Simulation summary

With PET-OMat-S (machine-learned potential), we obtain for NiAs-type NbS a cell volume V (Z = 2) of 64.39 Å³.

With r2SCAN+U, we obtain for Y24Cu7MoO48 (P1) a cell volume V (Z = 1) of 1038 Å³.